At the DFT (PBEsol) level, ZrMoS5 (I4mm) shows a cell volume V (Z = 2) of 484.6 Å³. According to rVV10, InGeS3 (P-31m) has a unit cell volume of 232.5 Å³ and a number of atoms in the cell of 10. According to DFT (PBEsol), Na3ScBr6 (No. 163) has a unit cell volume (20 atoms) of 593.0 Å³. At the r2SCAN meta-GGA level, La3Ni4In2 (No. 12) shows a cell volume V of 385.9 Å³ and a number of atoms in the cell of 18. At the LAK level, antifluorite Mg2Si shows a unit cell volume (12 atoms) of 251.8 Å³ and a volume per atom of 20.98 Å³. At the PET-MAD-S 1.6 (machine-learned potential) level, rock-salt LaAs (Fm-3m) shows a unit cell volume of 232.8 Å³ and a number of atoms in the cell of 8. According to PET-OMat-S (machine-learned potential), BaSr2Au6 (No. 191) has a unit-cell volume of 247.5 Å³ and a number of formula units Z of 1. According to r2SCAN meta-GGA, Ta6Si3B (No. 193) has a cell volume (20 atoms) of 316.0 Å³. According to r2SCAN meta-GGA, Mg3Cd2HgS6 (No. 156) has a unit-cell volume (12 atoms) of 289.7 Å³ and a volume per atom of 24.15 Å³. At the AM05 level, Nb6WPd (No. 139) shows a conventional cell volume of 271.1 Å³ and a number of atoms in the cell of 16. At the DFT (PBEsol) level, Y5O7 (C2/m) shows a unit cell volume (24 atoms) of 321.0 Å³ and a volume per atom of 13.38 Å³. According to r2SCAN meta-GGA, Hf2Pt2ZnHg (No. 12) has a unit cell volume of 214.8 Å³ and a number of formula units Z of 2. At the r2SCAN meta-GGA level, Ba3FeTa2O9 (No. 164) shows a cell volume (Z = 1) of 205.5 Å³. At the DFT (PBEsol) level, Ag2PdSn (No. 11) shows a unit cell volume of 137.7 Å³ and a number of atoms in the cell of 8. According to DFT (PBE), ScZrCu2 (No. 6) has a unit cell volume of 71.02 Å³ and a number of formula units Z of 1. At the r2SCAN meta-GGA level, HfAuAl (R3m) shows a unit cell volume (hexagonal axes, 54 atoms) of 1010 Å³ and a volume per atom of 18.71 Å³.